Simulation summary

formula	space group	case	theory	remark	result
ordered Hf0.5Zr0.5O2	Pc	gallium-on-hafnium substitution neighboring a scandium-on-hafnium substitution (Ga_Hf–Sc_Hf), alloy in an ordered configuration	DFT-HSE06	the host may rearrange around Ga_Hf–Sc_Hf(+1); a lower state of Ga_Hf–Sc_Hf(+1) may be missing; shallow levels aren't counted	maximum stable charge 1 e
monoclinic Ga1 In1 O4 Zn1	P2/m	vacancy on the oxygen sublattice neighboring a vacancy on the oxygen sublattice (V_O–V_O), alloy in an ordered configuration	DFT-HSE06	v_O–v_O(+4) may not be converged; shallow levels aren't counted	maximum stable charge 4 e
c-In2O3	-	carbon-on-oxygen substitution neighboring a gallium-on-indium substitution (C_O–Ga_In)	DFT-HSE06	C_O–Ga_In(+6) may not be converged; shallow levels aren't counted	maximum stable charge 6 e
Ge-I	-	boron substitutional neighboring a sulfur substitutional (B_Ge–S_Ge)	DFT-HSE06	shallow levels aren't counted	maximum stable charge 1 e; q_min (most negative stable charge) 0 e